Computed values

[r2SCAN] Cu2Au6Al (#12): interband ε_2 averaged over 800–2500 nm = 41